Simulation summary

Ag2In3Sr (space group C2/m) | DFT (r2SCAN) | magnetic moment per formula unit: 0.00 μB
BrCaFeO2 (space group C2/m) | r²SCAN+rVV10 | total magnetic moment: 0.00 μB per formula unit
cubic double perovskite MnMoO6Sr2 | LAK (remark: other calculations of this phase find no net moment) | magnetic moment: 4.15 μB/formula unit
N12Zr11 (space group P-3m1) | DFT (PBEsol) | total spin moment: 0.00 μB per formula unit
NiO6VY2 (space group R-3) | DFT (PBEsol) (remark: doubtful; another spin order may be lower) | magnetic moment: 1.0 μB/formula unit
quadruple perovskite Cu3O12Sn4Sr | hybrid DFT (HSE06) | total spin moment: 3.0 μB/formula unit
CLa2Ru2Si2 (space group C2/m) | DFT (r2SCAN) | total spin moment per formula unit: 0.00 μB
Ir2O7Sr3 (space group P2/c) | DFT (r2SCAN) | magnetic moment: 0.00 μB/formula unit
MgBeS2 (space group Pna21) | r²SCAN+rVV10 | magnetic moment: 0.00 μB per formula unit
Cl2Cs2I4Nb (space group I4/mmm) | r²SCAN+rVV10 | magnetic moment: 0.00 μB/formula unit
Al2MnTi (space group P4/mmm) | PBEsol+SOC | total magnetic moment: 2.41 μB per formula unit
CGeMn3 (space group Pm-3m) | DFT (r2SCAN) (remark: other calculations of this phase find no net moment) | total spin moment per formula unit: 7.70 μB
Rb2LiVO4 (space group Cmc21) | r²SCAN+rVV10 | magnetic moment: 0.00 μB/formula unit
NaORb3 (space group P63/mmc) | DFT (r2SCAN) | magnetic moment: 0.00 μB/formula unit
NbPd6V (space group P-6m2) | DFT (PBEsol) (remark: another spin order may be lower) | total spin moment: 1.38 μB per formula unit
Fe7Pb (space group I4/mmm) | r²SCAN+SOC (remark: another spin order may be lower) | net moment: 18.07 μB/formula unit
Ni3Sb4Zr3 (space group I-43d) | r²SCANh | magnetic moment: 0.00 μB per formula unit
Sr16Ti6IrNbO32 (space group P1) | r²SCANh | total magnetic moment per formula unit: 0.00 μB
C6PrSi (space group P6/mmm) | r²SCAN+rVV10 (remark: 4f moments left out) | net magnetic moment: 0.00 μB/formula unit
Co2PdPt (space group P4/mmm) | OFR2 | total magnetic moment: 4.51 μB/formula unit
CsSb5Te8 (space group C2/m) | r²SCAN+rVV10 | net magnetic moment per f.u.: 0.00 Bohr magnetons
CuMn2Pb (space group F-43m) | MVS | net moment: 0.39 μB/formula unit
IrU (space group I213) | DFT (r2SCAN) | net magnetic moment per f.u.: 0.00 Bohr magnetons
Ge2SeTe (space group P21/c) | r²SCAN+rVV10 | magnetic moment: 0.00 μB per formula unit
NbMnPtAl (space group F-43m) | DFT (r2SCAN) (remark: another spin order may be lower) | total moment μ_tot: 2.68 μB per formula unit
Cl6GeLaTl (space group P3) | r²SCAN+rVV10 | magnetic moment: 0.00 μB per formula unit
NiTa4Te4 (space group Pbam) | r²SCAN+rVV10 | net magnetic moment: 0.41 μB/formula unit
Nd4Cd15S21 (space group P31m) | DFT (r2SCAN) (remark: 4f moments left out) | total magnetic moment per formula unit: 0.00 μB
O9Ti2V4 (space group C2/c) | r²SCAN+U+rVV10 (remark: the magnetic order is undecided) | total spin moment: 0.00 μB per formula unit
GeMnTe4 (space group C2/m) | MS0 (remark: another spin order may be lower) | magnetic moment: 2.62 μB/formula unit
In2SeTe2 (space group Cc) | r²SCAN+rVV10 | magnetic moment: 0.00 μB/formula unit
Lu3AgCu2S6 (space group P31m) | DFT (PBEsol) | magnetic moment per formula unit: 0.00 μB